formula  space group  functional  remark  result
In2GaAs2Sb  Cm  PET-OMat-S+D3(BJ) (machine-learned potential)  -  unit cell volume 342.7 Å³; number of atoms in the cell 12; volume per atom 28.56 Å³
Ga4GeAs3  P-43m  DFT-r2SCAN  -  unit cell volume (8 atoms) 183.2 Å³; volume per atom 22.90 Å³
Sr4SnSe5  I4  r2SCAN+rVV10  -  unit cell volume (Z = 2) 600.4 Å³; volume per atom 30.02 Å³
Pb2CGe  Cm  PET-MAD-S 1.6 (machine-learned potential)  -  unit cell volume 587.0 Å³; number of formula units Z 6
alpha-sodium metaaluminate  -  DFT-PBEsol  -  unit cell volume (hexagonal axes) 113.7 Å³; number of atoms in the cell 12; volume per atom 9.475 Å³
In3AlGa2As3Sb3  P31m  DFT-PBEsol  -  unit cell volume (Z = 1) 342.0 Å³
Li2FeO3  C2/m  r2SCAN+U  -  unit cell volume (Z = 2) 99.96 Å³
WSe3 (tungsten triselenide)  P4/mbm  DFT-PBEsol  -  unit cell volume 564.2 Å³; number of formula units Z 4
Cu2MgSiO4  P-3m1  DFT-PBE  -  unit cell volume (8 atoms) 88.32 Å³; volume per atom 11.04 Å³
rock-salt hafnium mononitride  -  DFT-r2SCAN  -  unit cell volume 92.69 Å³; number of formula units Z 4
FePd2  I4_1/amd  DFT-r2SCAN  -  unit cell volume (Z = 8) 340.3 Å³
NaLaAuP  F-43m  SCAN  -  unit cell volume 369.4 Å³; number of formula units Z 4
ScSi3  I4/mmm  DFT-r2SCAN  -  unit cell volume (32 atoms) 501.1 Å³
Xe (xenon)  P6_3/mmc  PET-OMat-S+D3(BJ) (machine-learned potential)  -  unit cell volume (2 atoms) 126.2 Å³
LiV2F10·2H2O  P1  r2SCAN+U+rVV10  -  unit cell volume (Z = 1) 196.7 Å³
YNaSTe  R3m  DFT-r2SCAN  -  unit cell volume (hexagonal axes, Z = 3) 334.4 Å³; volume per atom 27.86 Å³
Li4MnO3  Imm2  DFT-r2SCAN  -  unit cell volume 160.2 Å³; number of atoms in the cell 16; volume per atom 10.01 Å³
Sc5Co4In  P4/mmm  DFT-r2SCAN  -  unit cell volume 169.9 Å³; number of formula units Z 1; volume per atom 16.99 Å³
Cr2Zr2TiO12  C2/c  DFT-r2SCAN  -  unit cell volume (68 atoms) 1231 Å³; volume per atom 18.10 Å³
HfSSe  P3m1  r2SCAN+rVV10  -  unit cell volume (Z = 1) 71.15 Å³
SnNbS2Se2  P3m1  PBE+D3(BJ)  -  unit cell volume 254.1 Å³; number of formula units Z 2
In (indium)  I-43m  MACE-MPA-0 (machine-learned potential)  -  unit cell volume 1610 Å³; number of atoms in the cell 58; volume per atom 27.75 Å³
Cu3Ni2AgIn2  R3m  DFT-r2SCAN  -  unit cell volume (hexagonal axes) 339.7 Å³; number of formula units Z 3
Li4Pd3Ga  Immm  DFT-r2SCAN  -  unit cell volume 221.4 Å³; number of atoms in the cell 16; volume per atom 13.84 Å³
CdScBi  P4/nmm  MACE-MPA-0 (machine-learned potential)  -  unit cell volume 158.1 Å³; number of formula units Z 2
KInTe2  I4/mcm  DFT-r2SCAN  -  unit cell volume (Z = 4) 563.9 Å³
TiCo4Ni4  I4/mmm  EAM (force field)  -  unit cell volume (Z = 2) 209.2 Å³; volume per atom 11.62 Å³
HfMoO4(TeO3)  P3  r2SCAN+rVV10  -  unit cell volume 177.0 Å³; number of atoms in the cell 10
BaLaNi2As2  P-3m1  DFT-r2SCAN  -  unit cell volume 133.4 Å³; number of formula units Z 1
marcasite-type iron diselenide  Pnnm  PW91  -  unit cell volume 100.5 Å³; number of formula units Z 2
Cr3Rh7  C2/m  DFT-PBEsol  not the ground state  unit cell volume 260.0 Å³; number of atoms in the cell 20
Cu8As  Cmcm  DFT-r2SCAN  -  unit cell volume (Z = 4) 432.7 Å³